First-principles data

ordered Cd0.5Zn0.5PbAs2 (I-4, tetragonal), fixed CdZnPb2Sb4 cell by DFT (r2SCAN) → density of electronic states g(E) within roughly 0.2 eV on either side of the Fermi level 0.106 states/eV per atom
LaYSe3 (Pnma, orthorhombic), calculated at 300 K by r2SCAN+rVV10 → median mean free path of heat carriers 14 nm, κ-weighted median phonon speed 2.2 km s⁻¹, median lifetime of the phonons responsible for heat conduction 6.1 ps